According to MACE-MPA-0 (machine-learned potential), zinc-blende ZnTe has a volume of the conventional unit cell (Z = 4) of 238.9 Å³.
According to SevenNet-l3i5 (machine-learned potential), TiPt (R-3m, #166) has a volume of the conventional unit cell (hexagonal axes, 6 atoms) of 93.79 Å³ and a volume per atom of 15.63 Å³.